Computed values

When PdP2O7 (P21/c, no. 14) (evaluated at temperature T = 300 K) is calculated with DFT (r2SCAN), the lattice thermal conductivity within one 100 nm grain (a) is 3.5 W/(m K), the lattice thermal conductivity within one 100 nm grain (b) is 3.5 W/(m K) and the lattice thermal conductivity within one 100 nm grain (c) is 4.8 W/(m K).
We ran DFT (r2SCAN) on Ba4Ir3TaO12 (R-3m) (at 600 K) and found that its lattice thermal conductivity within one 100 nm grain (a) is 1.9 W/(m K), its lattice thermal conductivity within one 100 nm grain (b) is 1.9 W/(m K) and its lattice thermal conductivity within one 100 nm grain (c) is 2.6 W/(m K).
We ran DFT (r2SCAN) on Ca3AlP3 (Pnma, no. 62) (evaluated at temperature T = 600 K) and found that its lattice thermal conductivity within one 100 nm grain (a) is 1.1 W/(m K), its lattice thermal conductivity within one 100 nm grain (b) is 2.4 W/(m K) and its lattice thermal conductivity within one 100 nm grain (c) is 1.2 W/(m K).
We ran DFT (r2SCAN) on CdGa4P4S (R3m, no. 160) (evaluated at temperature T = 600 K) and found that its lattice thermal conductivity within one 100 nm grain (a) is 7.6 W/(m K), its lattice thermal conductivity within one 100 nm grain (b) is 7.6 W/(m K) and its lattice thermal conductivity within one 100 nm grain (c) is 1.9 W/(m K).